[PBEsol+DMFT] CdFe4Ta (F-43m): maximum dynamically screened moment of a d shell in the paramagnetic state = 1.191 μ_B, largest equal-time local magnetic moment of any d shell = 2.092 μ_B, quasiparticle mass renormalization = 2.814
[r2SCAN shifted to the HSE06 gap] CsH3LiNa (Cmcm): direct absorption onset at α = 1 μm⁻¹ = 4.57 eV, calculated absorption threshold measured from the band-gap energy = 0.71 eV, direct absorption onset at α = 10 μm⁻¹ = 4.85 eV, direct absorption coefficient at 589 nm = 0.00 per μm, ideal solar cell efficiency for a 0.5 μm thick absorber with direct absorption only = 0.0 %
[PET-OMAD-S+D3(BJ) (machine-learned potential)] ordered Mg0.5Hg0.5S (R3m), 1 GPa: average κL at 300 K = 1.573 W m-1 K-1, in-plane (⊥ c) lattice thermal conductivity at 300 K = 2.074 W m-1 K-1, κL along the c axis at 300 K = 0.573 W m-1 K-1, direction-averaged lattice contribution to the thermal conductivity at 300 K with every element isotopically pure = 1.585 W m-1 K-1
[r2SCAN meta-GGA] Cu2La6Zn (Immm): distance between nearest copper atoms = 2.55 Å, shortest La–Cu distance = 2.94 Å, shortest La–Zn distance = 3.22 Å
[r2SCAN with HSE06 band edges] O8SnSrV2 (C2/c), vanadium-site Mo: charge-state transition level (+/0) referenced to the VBM = 4.05 eV, charge-state transition level (+/0) under the CBM = 0.81 eV, charge-state transition level (0/−) referenced to the VBM = 4.46 eV, charge-state transition level (0/−) under the CBM = 0.40 eV
[r2SCAN meta-GGA] Mg3N4SnSr (I41/a): m*_DOS (electrons) = 0.23 m_e, conduction band effective density of states Nc at 300 K = 2.8e+18 cm⁻³, splitting between the lowest and second-lowest conduction bands = 1.02 eV, hole effective mass = 2.6 m_e, DOS effective mass m*_DOS (holes) = 8.5 m_e, hole effective density of states (Nv) at 300 K = 6.2e+20 cm⁻³
[r2SCAN+rVV10] CrPSe3 (P21/m): elastic constant C46 = 1.0 GPa
[r2SCAN meta-GGA] BaGa2Sn3 (P6/mmm): shortest Ga–Sn distance = 2.99 Å, shortest Ba–Ga distance = 3.74 Å
[r2SCAN meta-GGA] Al2ScTi (P4/mmm): EFG Vzz (Sc) = 0.33 ×10²¹ V/m², quadrupole asymmetry parameter for scandium = 0.00, modulus of the scandium nuclear quadrupole coupling e²Qq/h = 1.77 MHz, highest NQR transition frequency for Sc = 0.380 MHz, EFG Vzz (Ti) = -0.07 ×10²¹ V/m², quadrupole asymmetry parameter for titanium = 0.00
[r2SCAN meta-GGA] Ti2VZr (P4/mmm): EFG Vzz (Zr) = -5.74 ×10²¹ V/m², quadrupole asymmetry parameter for zirconium = 0.00, modulus of the zirconium nuclear quadrupole coupling e²Qq/h = 24.4 MHz, highest NQR transition frequency for Zr = 7.33 MHz, EFG Vzz (Ti) = 1.25 ×10²¹ V/m², quadrupole asymmetry parameter for titanium = 0.00
[r2SCAN meta-GGA] HfSnTi2 (P4/mmm): ε2 at 0.5 eV excluding the intraband (Drude) term = 42, ε2 at 0.75 eV excluding the intraband (Drude) term = 39, ε2 at 1 eV excluding the intraband (Drude) term = 35, ε2 at 1.25 eV excluding the intraband (Drude) term = 28, ε2 at 1.5 eV excluding the intraband (Drude) term = 21, ε2 at 2 eV excluding the intraband (Drude) term = 19
[r2SCAN meta-GGA] La2ScInO (P4/mmm): plasma frequency = 2.70 eV, square root of the mean-square Fermi velocity = 2.93 ×10⁵ m/s, ρ0λ product = 21.3 ×10⁻¹⁶ Ω m², ωp,min = 2.64 eV, ωp,max = 2.82 eV, product of resistivity and electron mean free path along the most favourable axis = 20.9 ×10⁻¹⁶ Ω m²